DFT results

r2SCAN+rVV10 predicts that Mg3SiPN5 in P21/c has a computed minimum vertical gap between the valence and conduction bands of 4.56 eV.
r2SCAN shifted to the HSE06 gap gives Ag3Sn2Ge3P6 in I-43m a zero-frequency electronic refractive index of 4.38, an optical dielectric constant of 19.2, a RI at 589 nm of 4.44, a threshold energy for direct absorption of 1 per micrometer of 0.53 eV, a computed offset of the absorption onset above the band gap of 0.03 eV and a threshold energy for direct absorption of 10 per micrometer of 1.13 eV.
r²SCAN predicts that Na3Li2Co3N3 in P-62m has a ΔE_hull of 0.0 meV/atom, a cohesive energy of the solid of 3.39 eV atom⁻¹ and a crystallographic density Dx of 3.19 g cm⁻³.
r2SCAN+rVV10 predicts that monocarbonate AFm (Ca4Al2(CO3)(OH)12·5H2O) has a linear pressure coefficient of Eg of 194 meV/GPa, a computed volumetric deformation potential of the energy gap of -8.76 eV, a computed dE_g^dir/d ln V of -8.65 eV and a bulk modulus of 45.2 GPa.